{"formula": "ZrMn6Sn6", "sg": "P6/mmm", "xc": "r2SCAN", "unit cell volume (13 atoms) [Å³]": 244.8}
{"formula": "ZrTa2CN2", "sg": "I4mm", "xc": "r2SCAN", "volume of the conventional unit cell (12 atoms) [Å³]": 136.0}
{"formula": "KScPBr", "sg": "R3m", "xc": "PBE", "unit cell volume (hexagonal axes) [Å³]": 325.8, "number of atoms in the cell": 12, "volume per atom [Å³]": 27.15}
{"formula": "BN", "sg": "P-6m2", "xc": "LDA", "unit-cell volume [Å³]": 34.86, "number of atoms in the cell": 4}
{"formula": "PdTe2", "sg": "P-3m1", "xc": "LDA", "volume of the conventional unit cell (Z = 1) [Å³]": 70.17, "volume per atom [Å³]": 23.39}
{"formula": "CdHg5Se6", "sg": "Pm", "xc": "PBE", "unit-cell volume [Å³]": 366.2, "number of atoms in the cell": 12}
{"formula": "Y2Pt9Al", "sg": "Cmmm", "xc": "r2SCAN", "unit cell volume (24 atoms) [Å³]": 427.9}
{"formula": "Sr2MgHgAs4", "sg": "I-4m2", "xc": "r2SCAN", "conventional cell volume (16 atoms) [Å³]": 396.4}